{"formula": "2H-LiNbS2", "xc": "G0W0@r2SCAN, with spin-orbit coupling where it matters, averaged at 300 K, over all directions", "mean electron mass by G0W0 [mₑ]": 0.61}
{"formula": "Pd2HfS6", "sg": "P-3m1", "xc": "G0W0@r2SCAN, with spin-orbit coupling where it matters, averaged at 300 K, over all directions", "mean electron mass by G0W0 [mₑ]": 0.70}